{"compound": "Na2AuInI6", "space_group": "R3", "method": "r²SCAN+rVV10", "In-site Vzz [×10²¹ V/m²]": 1.40, "asymmetry parameter of the electric field gradient at In": 0.00, "absolute value of the nuclear quadrupole coupling constant of indium [MHz]": 26.2, "highest-frequency In NQR line [MHz]": 4.36}
{"compound": "Ag8Al2Sn", "space_group": "C2/m", "method": "DFT (r2SCAN)", "Al-site Vzz [×10²¹ V/m²]": -0.54, "asymmetry parameter of the electric field gradient at Al": 0.18, "absolute value of the nuclear quadrupole coupling constant of aluminum [MHz]": 1.91, "highest-frequency Al NQR line [MHz]": 0.570}
{"compound": "Y3InO6", "space_group": "R-3", "method": "DFT (r2SCAN)", "Y-site Vzz [×10²¹ V/m²]": -7.43, "asymmetry parameter of the electric field gradient at Y": 0.48}
{"compound": "Sb2O2(CO3)", "space_group": "Cm", "method": "r²SCAN+rVV10", "Sb-site Vzz [×10²¹ V/m²]": -39.2, "asymmetry parameter of the electric field gradient at Sb": 0.54, "absolute value of the nuclear quadrupole coupling constant of antimony [MHz]": 514, "highest-frequency Sb NQR line [MHz]": 147, "C-site Vzz [×10²¹ V/m²]": 2.53, "asymmetry parameter of the electric field gradient at C": 0.70}
{"compound": "Cs2Cu2MgBr6", "space_group": "C2/m", "method": "r²SCAN+rVV10", "Cs-site Vzz [×10²¹ V/m²]": 1.75, "asymmetry parameter of the electric field gradient at Cs": 0.01, "absolute value of the nuclear quadrupole coupling constant of cesium [MHz]": 0.145, "highest-frequency Cs NQR line [MHz]": 0.031, "Cu-site Vzz [×10²¹ V/m²]": 10.9, "asymmetry parameter of the electric field gradient at Cu": 0.00}
{"compound": "Cs2H6TeO6Cl2", "space_group": "P2_1/c", "method": "DFT (r2SCAN)", "Cl-site Vzz [×10²¹ V/m²]": -1.96, "asymmetry parameter of the electric field gradient at Cl": 0.61, "absolute value of the nuclear quadrupole coupling constant of chlorine [MHz]": 3.88, "highest-frequency Cl NQR line [MHz]": 2.05}
{"compound": "Ag2HgIBr3", "space_group": "Cm", "method": "r²SCAN+rVV10", "I-site Vzz [×10²¹ V/m²]": 49.1, "asymmetry parameter of the electric field gradient at I": 0.41, "absolute value of the nuclear quadrupole coupling constant of iodine [MHz]": 816, "highest-frequency I NQR line [MHz]": 237}
{"compound": "Ca2FeZnN", "space_group": "P4/mmm", "method": "DFT (r2SCAN)", "Ca-site Vzz [×10²¹ V/m²]": -4.65, "asymmetry parameter of the electric field gradient at Ca": 0.28, "absolute value of the nuclear quadrupole coupling constant of calcium [MHz]": 4.58, "highest-frequency Ca NQR line [MHz]": 0.974, "Fe-site Vzz [×10²¹ V/m²]": -8.50, "asymmetry parameter of the electric field gradient at Fe": 0.00}
{"compound": "Ba3MnSn2O9", "space_group": "P-3m1", "method": "r²SCAN+U", "Mn-site Vzz [×10²¹ V/m²]": 0.28, "asymmetry parameter of the electric field gradient at Mn": 0.02, "absolute value of the nuclear quadrupole coupling constant of manganese [MHz]": 2.25, "highest-frequency Mn NQR line [MHz]": 0.676, "Sn-site Vzz [×10²¹ V/m²]": -0.29, "asymmetry parameter of the electric field gradient at Sn": 0.01}
{"compound": "YAgZn2", "space_group": "Cmcm", "method": "DFT (r2SCAN)", "Y-site Vzz [×10²¹ V/m²]": 2.37, "asymmetry parameter of the electric field gradient at Y": 0.32, "Ag-site Vzz [×10²¹ V/m²]": 6.12, "asymmetry parameter of the electric field gradient at Ag": 0.85, "Zn-site Vzz [×10²¹ V/m²]": -2.39, "asymmetry parameter of the electric field gradient at Zn": 0.83}
{"compound": "BaCu2As2", "space_group": "P4/nmm", "method": "DFT (r2SCAN)", "Ba-site Vzz [×10²¹ V/m²]": 1.62, "asymmetry parameter of the electric field gradient at Ba": 0.00, "absolute value of the nuclear quadrupole coupling constant of barium [MHz]": 9.24, "highest-frequency Ba NQR line [MHz]": 4.62}
{"compound": "BaZnCl4", "space_group": "Pbcn", "method": "r²SCAN+rVV10", "Ba-site Vzz [×10²¹ V/m²]": -3.32, "asymmetry parameter of the electric field gradient at Ba": 0.75, "absolute value of the nuclear quadrupole coupling constant of barium [MHz]": 18.9, "highest-frequency Ba NQR line [MHz]": 10.3, "Zn-site Vzz [×10²¹ V/m²]": -1.66, "asymmetry parameter of the electric field gradient at Zn": 0.37}
{"compound": "Ba2CuAu3Bi4", "space_group": "P-4m2", "method": "r²SCAN+rVV10", "Ba-site Vzz [×10²¹ V/m²]": 1.87, "asymmetry parameter of the electric field gradient at Ba": 0.23, "absolute value of the nuclear quadrupole coupling constant of barium [MHz]": 10.7, "highest-frequency Ba NQR line [MHz]": 5.39, "Cu-site Vzz [×10²¹ V/m²]": -0.78, "asymmetry parameter of the electric field gradient at Cu": 0.00}
{"compound": "Ti4TaIn", "space_group": "C2/m", "method": "DFT (r2SCAN)", "Ta-site Vzz [×10²¹ V/m²]": 26.5, "asymmetry parameter of the electric field gradient at Ta": 0.36, "absolute value of the nuclear quadrupole coupling constant of tantalum [MHz]": 2031, "highest-frequency Ta NQR line [MHz]": 430, "In-site Vzz [×10²¹ V/m²]": 4.79, "asymmetry parameter of the electric field gradient at In": 0.78}
{"compound": "Mg3Rh2Pt", "space_group": "P4/mmm", "method": "DFT (r2SCAN)", "Rh-site Vzz [×10²¹ V/m²]": 0.63, "asymmetry parameter of the electric field gradient at Rh": 0.00}
{"compound": "Sc2Pd2Al", "space_group": "C2/c", "method": "DFT (r2SCAN)", "Sc-site Vzz [×10²¹ V/m²]": 1.65, "asymmetry parameter of the electric field gradient at Sc": 0.60, "absolute value of the nuclear quadrupole coupling constant of scandium [MHz]": 8.78, "highest-frequency Sc NQR line [MHz]": 1.81, "Pd-site Vzz [×10²¹ V/m²]": 13.1, "asymmetry parameter of the electric field gradient at Pd": 0.44}
{"compound": "TiV3O8", "space_group": "Cc", "method": "r²SCAN+U", "Ti-site Vzz [×10²¹ V/m²]": 2.47, "asymmetry parameter of the electric field gradient at Ti": 0.71, "absolute value of the nuclear quadrupole coupling constant of titanium [MHz]": 14.8, "highest-frequency Ti NQR line [MHz]": 3.00}
{"compound": "ScRh3Zn2", "space_group": "P-3m1", "method": "DFT (r2SCAN)", "Sc-site Vzz [×10²¹ V/m²]": 0.61, "asymmetry parameter of the electric field gradient at Sc": 0.00, "absolute value of the nuclear quadrupole coupling constant of scandium [MHz]": 3.24, "highest-frequency Sc NQR line [MHz]": 0.694, "Zn-site Vzz [×10²¹ V/m²]": -0.42, "asymmetry parameter of the electric field gradient at Zn": 0.00}
{"compound": "MgCd4O5", "space_group": "I-4", "method": "DFT (r2SCAN)", "Mg-site Vzz [×10²¹ V/m²]": 0.055, "asymmetry parameter of the electric field gradient at Mg": 0.00, "absolute value of the nuclear quadrupole coupling constant of magnesium [MHz]": 0.263, "highest-frequency Mg NQR line [MHz]": 0.079, "Cd-site Vzz [×10²¹ V/m²]": 2.58, "asymmetry parameter of the electric field gradient at Cd": 0.68}
{"compound": "lutetium thiophosphate", "space_group": "P2_1/c", "method": "r²SCAN+rVV10", "Lu-site Vzz [×10²¹ V/m²]": -6.66, "asymmetry parameter of the electric field gradient at Lu": 0.62, "absolute value of the nuclear quadrupole coupling constant of lutetium [MHz]": 562, "highest-frequency Lu NQR line [MHz]": 116, "P-site Vzz [×10²¹ V/m²]": -1.90, "asymmetry parameter of the electric field gradient at P": 0.52}
{"compound": "VCo2Ir", "space_group": "P4/mmm", "method": "DFT (r2SCAN)", "V-site Vzz [×10²¹ V/m²]": 1.55, "asymmetry parameter of the electric field gradient at V": 0.00, "absolute value of the nuclear quadrupole coupling constant of vanadium [MHz]": 1.94, "highest-frequency V NQR line [MHz]": 0.416, "Co-site Vzz [×10²¹ V/m²]": 1.96}
{"compound": "YRu2IrB", "space_group": "P4/mmm", "method": "DFT (r2SCAN)", "Y-site Vzz [×10²¹ V/m²]": 1.51, "asymmetry parameter of the electric field gradient at Y": 0.00, "Ru-site Vzz [×10²¹ V/m²]": -10.2, "absolute value of the nuclear quadrupole coupling constant of ruthenium [MHz]": 113, "highest-frequency Ru NQR line [MHz]": 33.9}
{"compound": "RhRuF6", "space_group": "R-3", "method": "DFT (r2SCAN)", "Rh-site Vzz [×10²¹ V/m²]": -0.45, "asymmetry parameter of the electric field gradient at Rh": 0.12, "Ru-site Vzz [×10²¹ V/m²]": 17.7, "asymmetry parameter of the electric field gradient at Ru": 0.01, "absolute value of the nuclear quadrupole coupling constant of ruthenium [MHz]": 197, "highest-frequency Ru NQR line [MHz]": 59.1}
{"compound": "Pd6Cu5Si", "space_group": "Cmmm", "method": "DFT (r2SCAN)", "Si-site Vzz [×10²¹ V/m²]": -0.76, "asymmetry parameter of the electric field gradient at Si": 0.73}
{"compound": "InGaNpCl6", "space_group": "P42nm", "method": "r²SCAN+U", "In-site Vzz [×10²¹ V/m²]": 1.39, "asymmetry parameter of the electric field gradient at In": 0.79, "absolute value of the nuclear quadrupole coupling constant of indium [MHz]": 26.0, "highest-frequency In NQR line [MHz]": 4.10, "Ga-site Vzz [×10²¹ V/m²]": 1.81, "asymmetry parameter of the electric field gradient at Ga": 0.84}
{"compound": "Ba2Pd4InSn", "space_group": "P-3m1", "method": "DFT (r2SCAN)", "Ba-site Vzz [×10²¹ V/m²]": -13.9, "asymmetry parameter of the electric field gradient at Ba": 0.00, "absolute value of the nuclear quadrupole coupling constant of barium [MHz]": 79.2, "highest-frequency Ba NQR line [MHz]": 39.6, "In-site Vzz [×10²¹ V/m²]": 19.8, "asymmetry parameter of the electric field gradient at In": 0.00}
{"compound": "BaAg(CO3)2", "space_group": "C2/c", "method": "DFT (r2SCAN)", "Ag-site Vzz [×10²¹ V/m²]": -6.23, "asymmetry parameter of the electric field gradient at Ag": 0.02, "Ba-site Vzz [×10²¹ V/m²]": -8.86, "asymmetry parameter of the electric field gradient at Ba": 0.96, "absolute value of the nuclear quadrupole coupling constant of barium [MHz]": 50.6, "highest-frequency Ba NQR line [MHz]": 28.9}
{"compound": "Rb4IrSbCl12", "space_group": "P4/mmm", "method": "r²SCAN+rVV10", "Rb-site Vzz [×10²¹ V/m²]": -1.30, "asymmetry parameter of the electric field gradient at Rb": 0.33, "absolute value of the nuclear quadrupole coupling constant of rubidium [MHz]": 4.18, "highest-frequency Rb NQR line [MHz]": 2.13, "Sb-site Vzz [×10²¹ V/m²]": 0.92, "asymmetry parameter of the electric field gradient at Sb": 0.00}
{"compound": "La3Mg2Au3In", "space_group": "Amm2", "method": "DFT (r2SCAN)", "Mg-site Vzz [×10²¹ V/m²]": 0.43, "asymmetry parameter of the electric field gradient at Mg": 0.58, "absolute value of the nuclear quadrupole coupling constant of magnesium [MHz]": 2.05, "highest-frequency Mg NQR line [MHz]": 0.583, "In-site Vzz [×10²¹ V/m²]": -6.28, "asymmetry parameter of the electric field gradient at In": 0.19}
{"compound": "La2Rh3Ga", "space_group": "R-3m", "method": "DFT (r2SCAN)", "Ga-site Vzz [×10²¹ V/m²]": -7.48, "asymmetry parameter of the electric field gradient at Ga": 0.00, "absolute value of the nuclear quadrupole coupling constant of gallium [MHz]": 30.9, "highest-frequency Ga NQR line [MHz]": 15.5}
{"compound": "La3Mg2Co2", "space_group": "C2/m", "method": "DFT (r2SCAN)", "Mg-site Vzz [×10²¹ V/m²]": 0.99, "asymmetry parameter of the electric field gradient at Mg": 0.93, "absolute value of the nuclear quadrupole coupling constant of magnesium [MHz]": 4.76, "highest-frequency Mg NQR line [MHz]": 1.27, "Co-site Vzz [×10²¹ V/m²]": -3.44, "asymmetry parameter of the electric field gradient at Co": 0.74}
{"compound": "Mg2NiCu", "space_group": "P4/mmm", "method": "DFT (r2SCAN)", "Mg-site Vzz [×10²¹ V/m²]": -0.04, "Cu-site Vzz [×10²¹ V/m²]": -0.47, "asymmetry parameter of the electric field gradient at Cu": 0.00, "absolute value of the nuclear quadrupole coupling constant of copper [MHz]": 2.48, "highest-frequency Cu NQR line [MHz]": 1.24}